DFT results

## trigonal In4SeS3 [P3m1, #156]
revPBE+D3(BJ) results
volume of the unit cell: 211.1 Å³
number of atoms in the cell: 8

## rhombohedral W8Cr [R-3, #148]
r²SCAN results
volume of the unit cell (hexagonal axes, Z = 3): 417.7 Å³